DFT results

Task: estimate the PBEsol+DMFT result for C12H20CoN2O12 (C2/m, monoclinic) (under an applied pressure of 0.5 GPa).
Answer: maximum PM-phase persistent d-shell moment 2.874 μB and largest unscreened (instantaneous) d-shell local moment 2.895 μB

Task: estimate the r2SCAN+rVV10 result for tetragonal lead monoxide (uniaxially strained by -0.8% along [100]).
Answer: c-axis length 5.011 Å, ρ_calc 9.346 g/cm³, mean nearest-neighbour (NN) spacing 2.310 Å, minimum first-shell distance around O 2.310 Å, first-shell O bond distance (max.) 2.320 Å and average lateral strain 0.394 %
In experiments on unstrained PbO (litharge (tetragonal), P4/nmm), the density is 9.3 g/cm³. In experiments on unstrained PbO (litharge, P4/nmm), a = 3.974, c = 5.022 Å.

Q: What does r2SCAN+rVV10 with HSE06 band edges give for P63/mmc Zr(10-11) on Cmc21 BaMgF4(010) (remark: this method failed a lab check: a barrier's change between two metals on one substrate)?
A: The barrier height ΦBn is 1.70 eV and the barrier height ΦBp is 7.76 eV.

Q: What does DFT-HSE06 give for the (010) surface of PtNi2Cu3 (Cm) (6.5 Å film) (remark: doubtful)?
A: The E_vac − EF is 4.30 eV.

Task: estimate the DFT-r2SCAN result for ScCu4Zn (F-43m).
Answer: theoretical band gap 0.00 eV

Q: What does DFT-HSE06 give for the (100) surface of Ba5Se4Te (Immm) (7.0 Å film)?
A: The surface IP is 4.01 eV.

Q: What does DFT-HSE06 give for stannite SnCdAg2Se4?
A: The theoretical band gap is 0.70 eV.

Q: What does PET-OMat-S (machine-learned potential) give for Ga4Cu2VZr (P4mm, tetragonal) (uniaxially strained by +3% along [100], zero transverse strain)?
A: The ΔE vs. the undeformed cell is 6.218 meV/atom and the uniaxial stress (+ tensile, − compressive) is 4.160 GPa.

Q: What does DFT-r2SCAN give for Y2CoNi9 (Cmmm)?
A: The ρ_calc is 7.95 g/cm³, the energy above the convex hull of competing phases is 12 meV/atom, the cohesive energy (E_coh) is 4.84 eV atom⁻¹ and the electronic density of states at the Fermi level N(EF) is 0.75 per eV per atom.

Q: What does r2SCAN+rVV10 give for CaBiSe2F (P4/nmm)?
A: The elastic shear modulus is 22.5 GPa, the Young's modulus of elasticity is 59.7 GPa, the Poisson ratio (ν) is 0.33, the ρ_calc is 6.03 g/cm³, the bulk modulus −V(∂P/∂V) is 55.4 GPa and the universal anisotropy index A^U is 3.4.

Q: What does r2SCAN+rVV10 give for UZnBa2O6 (Fm-3m, cubic)?
A: The volume is 14.6 Å^3/atom.

Q: What does DFT-r2SCAN give for ZnCu3Ca3 (C2/m, monoclinic)?
A: The elastic modulus c44 is 20.6 GPa, the elastic modulus c55 is 22.3 GPa, the elastic modulus c66 is 25.7 GPa, the elastic modulus c15 is -1.9 GPa, the elastic modulus c25 is 3.7 GPa and the elastic modulus c35 is 1.4 GPa.

Task: estimate the DFT-r2SCAN result for Zn2Y3Si3 (Cmcm, orthorhombic).
Answer: closest Si–Si contact distance 2.31 Å, nearest-neighbour bond length d(Zn–Si) 2.38 Å and nearest-neighbour bond length d(Y–Si) 2.91 Å

Q: What does r2SCAN+U+rVV10 shifted to the HSE06 gap give for Ti2KCl6 (C2/m, monoclinic)?
A: The index of refraction along b at a wavelength of 589 nm is 1.16, the n(589 nm) at 21° from c is 1.78 and the 589 nm refractive index along an indicatrix axis inclined at 20° to a is 1.80.

Task: estimate the DFT-r2SCAN result for Al2GaSc9 (P4/mmm, tetragonal).
Answer: per-atom electron population of the occupied Sc(3d) states 1.9, band center ε_3d − EF of occupied Sc states -1.10 eV, per-atom electron population of the occupied Ga(4s) states 1.3, band center ε_4s − EF of occupied Ga states -6.37 eV, per-atom electron population of the occupied Ga(4p) states 2.9 and band center ε_4p − EF of occupied Ga states -1.89 eV

Q: What does r2SCAN+U give for CrBa2O3F (P4/nmm, tetragonal)?
A: The theoretical minimum direct energy gap is 2.65 eV.

Task: estimate the DFT-r2SCAN result for Au13Pd2 (P-1, triclinic).
Answer: Pd 4d projected DOS at the Fermi level (states/eV per Pd atom) 0.35 and Au 5d projected DOS at the Fermi level (states/eV per Au atom) 0.086

Q: What does DFT-r2SCAN give for a (11-20) slab of caesium nitrate (P3_1, trigonal) (outermost layer 2 O, subsurface O and Cs3N2O, from the bulk band edges)?
A: The surface IP is 6.26 eV.

Q: What does HSE06+D3 give for zirconium(IV) sulfide (P6_3mc, hexagonal) (uniaxially strained by +3% along [11-20], zero transverse strain)?
A: The lowest ω_opt(Γ) (< 0 if imaginary) is 15.33 cm^-1.

Task: estimate the r2SCAN+U result for TiVO3 (R-3).
Answer: nearest-neighbour bond length d(Ti–O) 1.89 Å and nearest-neighbour bond length d(V–O) 2.11 Å

Q: What does DFT-r2SCAN give for NbIr3Ba4O12 (R-3m, rhombohedral)?
A: The per-atom electron population of the occupied O(2p) states is 5.0 and the DOS-weighted average of E − E_VBM over occupied O 2p states is -4.17 eV.

Task: estimate the DFT-r2SCAN result for a-Si$_{0.45}$Y$_{0.39}$Ta$_{0.16}$O$_{1.26}$N$_{0.42}$ (remark: a learned potential made the glass).
Answer: ΔE_form -2.757 eV atom⁻¹

Task: estimate the r2SCAN+rVV10 result for Co2Si(001)/As2Se3(010).
Answer: closest atomic contact across the interface 2.16 Å and interface dipole barrier -0.18 eV

Task: estimate the r2SCAN, for the best-conducting or the mean polarisation result for Cu7S3Cl4 (P3m1).
Answer: lowest plasmon energy ħω_p (highest-conductivity or averaged polarization) 1.84 eV

Task: estimate the DFT-r2SCAN result for Sc4PNS2 (P2/m, monoclinic).
Answer: per-atom electron population of the occupied S(3p) states 4.8 and band center ε_3p − EF of occupied S states -4.96 eV

Task: estimate the r2SCAN shifted to the HSE06 gap result for Zn3FeCr8S16 (R3m).
Answer: theoretical absorption edge offset above Eg 0.13 eV, threshold energy for direct absorption of 10 per micrometer 2.19 eV, α_direct at λ = 589 nm 4.7 per μm and ideal solar cell efficiency η (thickness L = 0.5 μm, direct absorption) 19.3 %

Q: What does DFT-r2SCAN give for blue gold (In2Au) (uniaxially strained by -0.75% along [110]) (remark: without LO-TO splitting)?
A: The highest-frequency Γ mode without LO–TO splitting is 119 cm^-1.

Task: estimate the r2SCAN, against HSE06's band edges result for a Ti atom occupying a Sn lattice site (TiSn) in Sn2Be2AsP3 (C2, monoclinic).
Answer: energy of the defect's acceptor level (E_VBM = 0) 1.05 eV, ionisation energy of the defect's deepest level with respect to the closer band edge 0.42 eV, defect PL peak position 0.96 eV and classical barrier for nonradiative carrier capture 2.51 eV

Task: estimate the DFT-r2SCAN result for InSn4 (Cmmm).
Answer: per-atom electron population of the occupied Sn(5p) states 2.4 and band center ε_5p − EF of occupied Sn states -3.18 eV

Q: What does DFT-r2SCAN give for Sn2Ca4TeSe5 (C2/m, monoclinic)?
A: The lowest ω_opt(Γ) (< 0 if imaginary) is 40.77 cm^-1.

Task: estimate the DFT-r2SCAN result for CaYMg2 (P4/mmm).
Answer: volume-normalised absorption cross-section of a small spherical particle in water over 400–700 nm 26 μm²/μm³ and volume-normalised absorption cross-section of a small spherical particle in water over 700–1350 nm 7.8 μm²/μm³

Task: estimate the r2SCAN+rVV10 with HSE06 band edges result for a Cl atom occupying a S lattice site (ClS) in Bi2AsS2 (C2/m, monoclinic) (Wyckoff position 4i (0.47, 0, 0.76), at the chemical potential limit that most favours the defect).
Answer: E_f(q = +1, EF = E_VBM) -0.12 eV, E_f(q = 0, EF = E_VBM) 0.55 eV and E_f(q = -1, EF = E_VBM) 1.88 eV